First-principles data

At the r2SCAN level, cubic Ta2WRu intermetallic in Fm-3m, No. 225 shows a magnetic moment of 0.00 μB/formula unit.

According to HISS, rhombohedral PtNi3 intermetallic in R-3m, No. 166 has a magnetic moment of 3.29 μB/formula unit.

At the r2SCAN+rVV10 level, trigonal titanium niobium carbide (TiNbC) in P3m1, No. 156 shows a magnetic moment of 0.67 μB/formula unit.

According to r2SCAN+rVV10, orthorhombic lithium hydroxide in Ama2, No. 40 has a magnetic moment of 0.00 μB/formula unit.